compound, symmetry, method, result
Hf5ZnSb3, #193, r2SCAN meta-GGA, unit cell volume (Z = 2) 364.5 Å³
Cs2Ag2Si3C, #25, r²SCAN+D3(BJ), volume of the conventional unit cell (8 atoms) 342.0 Å³
Hf5Rh2In4, #55, r2SCAN meta-GGA, volume of the conventional unit cell (Z = 2) 441.3 Å³; volume per atom 20.06 Å³
Rb8Pd3Sb8, #12, r²SCAN+rVV10, unit-cell volume 1379 Å³; number of formula units Z 2
HfC, #187, DFT (PBE), cell volume V 26.33 Å³; number of atoms in the cell 2
Zr2AuGa, #25, PET-OMat-S (machine-learned potential), unit cell volume 77.93 Å³; number of atoms in the cell 4
ordered Si0.5Ge0.5, #44, DFT (PBE), unit cell volume (12 atoms) 265.5 Å³
ZrTaCN, #123, r2SCAN meta-GGA, unit cell volume (4 atoms) 46.36 Å³; volume per atom 11.59 Å³
Th3As4, #62, HSE06 hybrid DFT, unit cell volume 752.1 Å³; number of atoms in the cell 28
TiV2Ru, #71, r2SCAN meta-GGA, cell volume V (Z = 2) 111.3 Å³; volume per atom 13.91 Å³
LaPtBi, #186, MACE-MPA-0 (machine-learned potential), unit cell volume 161.1 Å³; number of atoms in the cell 6; volume per atom 26.84 Å³
Ca2CuIn, #12, r2SCAN meta-GGA, unit-cell volume (16 atoms) 449.1 Å³